GGA-PBEsol predicts that BaGa2HfO6 (R-3) has a lowest Γ-point phonon frequency excluding acoustic modes (imaginary reported as negative) of 72.36 cm^-1, an orientationally averaged electronic relative permittivity εr,∞ of 3.627, a n∞ (orientational average) of 1.905 and a signed birefringence (nε − nω) of -0.174.
r²SCAN gives CuIn2AsTe2 (I-4m2) a lowest Γ-point phonon frequency excluding acoustic modes (imaginary reported as negative) of 44.03 cm^-1.